Calculated properties

V2LiO3 (C2/m); r2SCAN+U; magnetic moment: 0.00 μB/formula unit